{"formula": "NASICON-type KSn2(PO4)3", "case": "at 600 K", "xc": "r²SCAN", "lattice thermal conductivity (a) [W/(m K)]": 1.1, "lattice thermal conductivity (b) [W/(m K)]": 1.1, "lattice thermal conductivity (c) [W/(m K)]": 1.1}
{"formula": "MnGa2WO8", "sg": "Cmmm, No. 65", "case": "at 300 K", "xc": "r2SCAN+U", "lattice thermal conductivity [W/(m K)]": 8.0, "isotopically pure lattice thermal conductivity [W/(m K)]": 8.0, "lattice thermal conductivity in 100 nm grains [W/(m K)]": 5.8, "lattice thermal diffusivity [mm²/s]": 2.7, "isochoric heat capacity [MJ/(m³ K)]": 2.96, "heat capacity weighted anharmonic linewidth percent of frequency": 2.7}
{"formula": "AlVO4", "sg": "C2/m, No. 12", "case": "at 600 K", "xc": "r²SCAN", "lattice thermal conductivity [W/(m K)]": 7.2, "isotopically pure lattice thermal conductivity [W/(m K)]": 7.2, "lattice thermal conductivity in 100 nm grains [W/(m K)]": 5.4, "lattice thermal diffusivity [mm²/s]": 2.1, "isochoric heat capacity [MJ/(m³ K)]": 3.47, "heat capacity weighted anharmonic linewidth percent of frequency": 3.5}
{"formula": "melilite-type Ba2ZnGe2O7", "case": "at 300 K", "xc": "r²SCAN", "lattice thermal conductivity (a) [W/(m K)]": 2.5, "lattice thermal conductivity (b) [W/(m K)]": 2.5, "lattice thermal conductivity (c) [W/(m K)]": 1.9}
{"formula": "PtSnO4", "sg": "I41md, No. 109", "case": "at 600 K", "xc": "r²SCAN", "lattice thermal conductivity [W/(m K)]": 8.2, "isotopically pure lattice thermal conductivity [W/(m K)]": 8.3, "lattice thermal conductivity in 100 nm grains [W/(m K)]": 6.3, "lattice thermal diffusivity [mm²/s]": 2.5, "isochoric heat capacity [MJ/(m³ K)]": 3.28, "heat capacity weighted anharmonic linewidth percent of frequency": 2.4}
{"formula": "TlAgThSe3", "sg": "Cmcm, No. 63", "case": "at 300 K", "xc": "r2SCAN+rVV10", "lattice thermal conductivity (a) [W/(m K)]": 0.79, "lattice thermal conductivity (b) [W/(m K)]": 0.27, "lattice thermal conductivity (c) [W/(m K)]": 0.64}
{"formula": "alpha-LiSiON", "case": "at 600 K", "xc": "r²SCAN", "lattice thermal conductivity [W/(m K)]": 9.9, "isotopically pure lattice thermal conductivity [W/(m K)]": 10, "lattice thermal conductivity in 100 nm grains [W/(m K)]": 7.5, "lattice thermal diffusivity [mm²/s]": 2.7, "isochoric heat capacity [MJ/(m³ K)]": 3.64, "heat capacity weighted anharmonic linewidth percent of frequency": 2.1}
{"formula": "MgHgSe2", "sg": "Cm, No. 8", "case": "at 300 K", "xc": "r2SCAN+rVV10", "lattice thermal conductivity (a) [W/(m K)]": 0.60, "lattice thermal conductivity (b) [W/(m K)]": 1.1, "lattice thermal conductivity (c) [W/(m K)]": 0.61}
{"formula": "Na2YbGeO4", "sg": "I-42m", "case": "at 600 K", "xc": "r²SCAN", "lattice thermal conductivity [W/(m K)]": 2.9, "isotopically pure lattice thermal conductivity [W/(m K)]": 2.9, "lattice thermal conductivity in 100 nm grains [W/(m K)]": 2.3, "lattice thermal diffusivity [mm²/s]": 1.1, "isochoric heat capacity [MJ/(m³ K)]": 2.61, "heat capacity weighted anharmonic linewidth percent of frequency": 5.0}
{"formula": "Sr3Rh2O6", "sg": "R-3c, No. 167", "case": "at 600 K", "xc": "r²SCAN", "lattice thermal conductivity [W/(m K)]": 2.6, "isotopically pure lattice thermal conductivity [W/(m K)]": 2.6, "lattice thermal conductivity in 100 nm grains [W/(m K)]": 2.3, "lattice thermal diffusivity [mm²/s]": 0.90, "isochoric heat capacity [MJ/(m³ K)]": 2.93, "heat capacity weighted anharmonic linewidth percent of frequency": 5.6}
{"formula": "Ag3TaTe4", "sg": "P-43m, No. 215", "case": "at 600 K", "xc": "r2SCAN+rVV10", "lattice thermal conductivity [W/(m K)]": 0.99, "isotopically pure lattice thermal conductivity [W/(m K)]": 0.99, "lattice thermal conductivity in 100 nm grains [W/(m K)]": 0.64, "lattice thermal diffusivity [mm²/s]": 0.78, "isochoric heat capacity [MJ/(m³ K)]": 1.28, "heat capacity weighted anharmonic linewidth percent of frequency": 5.8}
{"formula": "weberite-type Ag2NiCrF7", "case": "at 300 K", "xc": "r2SCAN+U", "lattice thermal conductivity (a) [W/(m K)]": 1.3, "lattice thermal conductivity (b) [W/(m K)]": 1.3, "lattice thermal conductivity (c) [W/(m K)]": 1.2}